First-principles data

compound & space group & method & result \\
\hline
Mo2S3 & P21/m & r2SCAN meta-GGA & shortest Mo–S bond length 2.32 angstrom \\
VO(AsO4) & P21/c, #14 & r2SCAN+rVV10 & shortest V–O bond length 1.56 angstrom; shortest As–O bond length 1.68 angstrom \\
Tl3Bi2PuS6 & C2/m, #12 & r2SCAN+rVV10 & shortest Pu–S bond length 2.80 angstrom; shortest Bi–S bond length 2.83 angstrom; shortest Tl–S bond length 3.19 angstrom \\
K3Ac3NpO8 & R-3m, #166 & r2SCAN meta-GGA & shortest Np–O bond length 2.27 angstrom; shortest Ac–O bond length 2.51 angstrom; shortest K–O bond length 2.89 angstrom \\
CsNiP & P-1, #2 & r2SCAN+rVV10 & shortest Ni–P bond length 2.21 angstrom; shortest Cs–P bond length 3.38 angstrom \\
SrPdGa2Ge & Imm2 & r2SCAN meta-GGA & shortest Pd–Ga bond length 2.56 angstrom; shortest Ga–Ge bond length 2.57 angstrom; shortest Sr–Ge bond length 3.29 angstrom \\
Ba2Pu2O7 & Imma, #74 & r2SCAN meta-GGA & shortest Pu–O bond length 2.02 angstrom; shortest Ba–O bond length 2.56 angstrom \\
Sc2HfN2 & R-3m, #166 & r2SCAN meta-GGA & shortest Sc–N bond length 2.22 angstrom; shortest Hf–N bond length 2.26 angstrom \\
K2ReCl4F2 & I4/mmm, #139 & r2SCAN+rVV10 & shortest Re–F bond length 1.95 angstrom; shortest Re–Cl bond length 2.36 angstrom; shortest K–Cl bond length 3.26 angstrom \\
NaLiCd2F6 & R3, #146 & r2SCAN meta-GGA & shortest Li–F bond length 2.03 angstrom; shortest Cd–F bond length 2.18 angstrom; shortest Na–F bond length 2.19 angstrom \\
Ni3PtO6 & R3, #146 & r2SCAN+U & shortest Ni–O bond length 1.96 angstrom; shortest Pt–O bond length 1.99 angstrom \\
Na2Pt3O8 & C2/m & r2SCAN meta-GGA & shortest Pt–O bond length 1.96 angstrom; shortest Na–O bond length 2.32 angstrom \\